Simulation summary

formula, system, theory, remark, result
amorphous Al3O3N, "O vacancy, mean over sites", hybrid DFT (HSE06), this method missed its lab check in oxides; a learned potential made the glass, "vertical (Franck–Condon) -1 → 0 transition level above the VBM 3.12 eV; vertical charge transition level below the CBM, charge -1 to 0 1.46 eV; vertical (Franck–Condon) -2 → -1 transition level above the VBM 3.31 eV; vertical charge transition level below the CBM, charge -2 to -1 1.27 eV"
"melt-quenched amorphous O-Zn-Sn (20 at.% Zn and 20 at.% Sn, balance O)", "O vacancy, mean across sites", hybrid DFT (HSE06), this method missed its lab check; a learned potential made the glass, "vertical (Franck–Condon) +1 → +2 transition level above the VBM 1.06 eV; vertical charge transition level below the CBM, charge +1 to +2 1.46 eV; vertical (Franck–Condon) 0 → +1 transition level above the VBM 0.61 eV; vertical charge transition level below the CBM, charge 0 to +1 1.90 eV"
"melt-quenched amorphous O-Zr-Al (18.2 at.% Zr and 18.2 at.% Al, balance O)", "interstitial Co, mean across sites", hybrid DFT (HSE06), this method missed its lab check; a learned potential made the glass, "vertical (Franck–Condon) +3 → +2 transition level above the VBM 2.86 eV; vertical charge transition level below the CBM, charge +3 to +2 2.41 eV; vertical (Franck–Condon) +2 → +1 transition level above the VBM 4.56 eV; vertical charge transition level below the CBM, charge +2 to +1 0.71 eV"
"melt-quenched amorphous O-Y (40 at.% Y, balance O)", "interstitial Ni, mean across sites", hybrid DFT (HSE06), this method missed its lab check; a learned potential made the glass; only 2 of 5 sites gave a value, "vertical (Franck–Condon) +2 → +3 transition level above the VBM -0.34 eV; vertical charge transition level below the CBM, charge +2 to +3 5.65 eV; vertical (Franck–Condon) +1 → 0 transition level above the VBM 5.03 eV"
"melt-quenched amorphous Al-N (50 at.% N, balance Al)", "Sc replacing Al, mean across sites", hybrid DFT (HSE06), this method missed its lab check in oxides; a learned potential made the glass; only 1 of 6 sites gave a value, "vertical (Franck–Condon) +1 → 0 transition level above the VBM 1.03 eV; vertical charge transition level below the CBM, charge +1 to 0 2.46 eV"
amorphous InGaZnO4, "interstitial C, mean over sites", hybrid DFT (HSE06), this method missed its lab check; a learned potential made the glass; only 2 of 6 sites gave a value, "vertical (Franck–Condon) 0 → +1 transition level above the VBM 1.11 eV; vertical charge transition level below the CBM, charge 0 to +1 1.62 eV; vertical (Franck–Condon) -1 → 0 transition level above the VBM 1.53 eV; vertical charge transition level below the CBM, charge -1 to 0 1.13 eV"
amorphous TiO2, "Ga on Ti's site, mean over sites", hybrid DFT (HSE06), this method missed its lab check; a learned potential made the glass; only 3 of 6 sites gave a value, "vertical (Franck–Condon) 0 → -1 transition level above the VBM 2.76 eV; vertical charge transition level below the CBM, charge 0 to -1 1.50 eV"